* SnSi4CGe4 in R3m: GFN1-xTB (tight binding) volume of the conventional unit cell (hexagonal axes) 633.5 Å³, number of formula units Z 3
* CaOF in C2/m: HSE volume of the conventional unit cell (12 atoms) 158.3 Å³
* PmBi2PuO8 in C2/m: r²SCAN volume of the conventional unit cell 402.5 Å³, number of atoms in the cell 24
* AgInTe2 in P-4m2: GGA-PBEsol volume of the conventional unit cell 132.5 Å³, number of atoms in the cell 4
* Sn6CuAg5 in R-3: HSE volume of the conventional unit cell (hexagonal axes) 816.3 Å³, number of formula units Z 3
* Ba2RhC2 in P-3m1: r²SCAN volume of the conventional unit cell (Z = 1) 117.8 Å³
* TlCeP2S6 in P21/c: r²SCAN volume of the conventional unit cell (40 atoms) 985.6 Å³
* InGaSe2 in Cm: PBE+D3(BJ) volume of the conventional unit cell 641.5 Å³, number of formula units Z 6